Calculated properties

formula; symmetry; method; result
NiCo4; I4/m, No. 87; r2SCAN+rVV10; "unit cell volume 105.9 Å³; number of formula units Z 2; volume per atom 10.59 Å³"
TiTaMoAl; F-43m, No. 216; PBE; "unit cell volume 263.5 Å³; number of atoms in the cell 16; volume per atom 16.47 Å³"
K2Ni3F8; C2/m; r2SCAN+U; "unit cell volume (Z = 2) 385.3 Å³; volume per atom 14.82 Å³"
NbMo2; Fmmm; PET-OMAD-S (machine-learned potential); "unit cell volume 191.7 Å³; number of atoms in the cell 12"
CdZn3O4; P3m1, No. 156; r2SCAN+D3(BJ)-ATM; "unit cell volume 101.8 Å³; number of formula units Z 1"
Fe2CoIr6; P-31m; optB88-vdW; "unit cell volume 123.1 Å³; number of formula units Z 1; volume per atom 13.68 Å³"
MgZrRuRh; F-43m, No. 216; r2SCAN; "unit cell volume 256.7 Å³; number of formula units Z 4"
Nb2SSe3; P-6m2, No. 187; GFN1-xTB (tight binding); unit cell volume (12 atoms) 205.9 Å³